We ran SevenNet-0 (machine-learned potential) on δ′-Al3Li and found that its cell volume is 65.20 Å³ and its number of atoms in the cell is 4.

We ran r2SCAN on Na2Ta3S6 [R32] and found that its cell volume V (hexagonal axes) is 1270 Å³ and its number of atoms in the cell is 66.

We ran PET-MAD-S 1.6 (machine-learned potential) on AuBiSr [I41md, tetragonal] and found that its unit cell volume (Z = 4) is 370.8 Å³.

We ran r2SCAN on PbSiSn2 [I-42d, tetragonal] and found that its cell volume V is 516.1 Å³ and its number of atoms in the cell is 16.

We ran PBE+U on As2Cs2Fe2O9 [P-1, triclinic] and found that its unit-cell volume (Z = 1) is 295.8 Å³.

When Nb6PbSi [Pm-3, cubic] is calculated with PET-OMat-S (machine-learned potential), the unit-cell volume (Z = 1) is 145.5 Å³.

When RbMgAs [P4/nmm] is calculated with PBEsol+D3, the unit-cell volume is 164.3 Å³ and the number of atoms in the cell is 6.

When Mo3S2Se4Te2Ti [P3m1, trigonal] is calculated with r2SCAN+D3(BJ), the cell volume V is 252.4 Å³ and the number of formula units Z is 1.